With PBEsol, we obtain for TaMo (C2/m) an E_f of -0.16 eV/atom. Calculations on Zn₈Cu₃Sc₃ (#71) with r2SCAN yield a L* (CIELAB colour) of 81, an a* of 2, a b* coordinate in CIELAB colour space of 10 and a metric chroma C*ab of 10. Calculations on WMoRu5Cu (Amm2) with HISS+SOC yield a computed band gap of 0.00 eV. Calculations on UY₂Na₂Te₆ (#12) with r2SCAN+rVV10 shifted to the HSE06 gap yield a computed optical absorption onset relative to Eg of 0.12 eV, a direct absorption edge (α = 10 μm⁻¹) of 2.43 eV, a coefficient of direct absorption for 589 nm light of 0.17 per μm and a photovoltaic efficiency limit of a 0.5 μm film from direct optical transitions of 18.4 %. Calculations on Bi2TeS2 (R3m) with HSE06 + SOC yield an a-axis Seebeck coefficient αa (undoped, T = 300 K) of -231 uV/K, an a-axis Seebeck coefficient αa (undoped, T = 600 K) of -139 uV/K and an a-axis Seebeck coefficient αa (undoped, T = 900 K) of -109 uV/K. Calculations on fluorine at the oxygen position in TaGaSr₂O₆ (#87) (site 8h at 0.22 0.28 0, in the growth that favours it most) with r2SCAN with HSE06 band edges (remark: further charges may be stable) yield a formation energy ΔEf with the Fermi level at the center of the bandgap of 0.29 eV. With r2SCAN, we obtain for RuSnTi₇La₈Sb₇O₄₈ (#149) a ρ of 5.54 g cm⁻³, an energy relative to competing phases of 14 meV/atom and an atomization energy per atom of 5.91 eV/atom. Calculations on NiPd3In8 (Pm-3m) with PBEsol (remark: doubtful) yield a D(E) averaged from about 0.4 eV below to about 0.4 eV above EF of 0.359 states/eV per atom. Calculations on AuRhSc₂ (#123) with r2SCAN yield an average partial charge on scandium by Bader partitioning of 1.62 e, an average partial charge on rhodium by Bader partitioning of -1.59 e and an average partial charge on gold by Bader partitioning of -1.65 e. Calculations on Ga₂SeTe₂ (#44) with r2SCAN yield a min. optical phonon freq. at Γ (imag. as negative) of 50.70 cm⁻¹, an orientation-averaged phonon thermal conductivity at 300 K of 5.251 W/(m K) and an orientation-averaged phonon thermal conductivity at 300 K for isotopically pure material of 5.368 W/(m K). Calculations on double perovskite Ti₂MnCaO₆ (#105) (at 600 K) with r2SCAN+U yield a 50% thermal conductivity accumulation frequency of 77 cm⁻¹ and a 90% thermal conductivity accumulation frequency of 306 cm⁻¹. Calculations on a neutral indium-site vacancy in InNi₅P (#123) (28-atom cell, from the pure elements) with PBEsol yield a formation energy E_f of 3.22 eV. Calculations on conduction electrons in ordered AuBSe₀.₅S₁.₅ (#5) with HSE06 + SOC yield a (S²σ/τ)_max at T = 300 K subject to abs(S) ≥ 100 μV/K of 2.3 ×10¹⁰ W/(m K² s) and a (S²σ/τ)_max at T = 600 K subject to abs(S) ≥ 100 μV/K of 6.9 ×10¹⁰ W/(m K² s). With SevenNet-l3i5 (machine-learned potential), we obtain for Rh₃Cr₂ (#139) a volume per atom of 13.5 Å³ per atom. With r2SCAN with HSE06 band edges, we obtain for a rhodium-on-yttrium antisite in RhYLa₂O₆ (#14) (in the growth that favours it most) (remark: further charges may be stable) a formation energy (charge 0, Fermi level at VBM) of 0.05 eV, a formation energy (charge -1, Fermi level at VBM) of 2.15 eV and a formation energy (charge -2, Fermi level at VBM) of 4.41 eV. Calculations on WSeS on MoS2 with HSE06 with r2SCAN's spin-orbit shift yield a computed band gap Eg of MoS₂ of 2.074 eV and a computed band gap Eg of WSeS of 1.904 eV.